Simulation summary

According to r²SCAN+rVV10, BaZr₄Te₈ [No. 166] has an EFG tensor eigenvalue Vzz for Ba of -5.03 ×10²¹ V/m², a ηQ(Ba) of 0.00, an abs(CQ) for Ba of 28.7 MHz and a highest zero-field quadrupole resonance frequency of the Ba nuclei of 14.4 MHz.
At the r²SCAN+rVV10 level, Na₂Ni₂NpTe₄ [No. 12] shows an EFG tensor eigenvalue Vzz for Na of -0.15 ×10²¹ V/m², a ηQ(Na) of 0.64, an abs(CQ) for Na of 0.375 MHz, a highest zero-field quadrupole resonance frequency of the Na nuclei of 0.200 MHz, an EFG tensor eigenvalue Vzz for Ni of 4.44 ×10²¹ V/m² and a ηQ(Ni) of 0.73.